DFT results

DFT (r2SCAN) run on BrClO2Sb2 (space group P-1, #2) finished: mean atomic volume = 24.2 Å^3/atom
DFT (PBEsol) run on fcc palladium finished: density of electronic states g(E) within roughly 0.2 eV on either side of the Fermi level = 2.120 states/eV per atom, avg. Fermi velocity vF = 2.958 10⁵ m/s, direction-averaged Drude plasma frequency = 7.461 eV, direction-averaged ρλ = 4.068 10⁻¹⁶ Ω m²; vs expt.: plasma energy 5.67 eV (from infrared Drude fit, optical)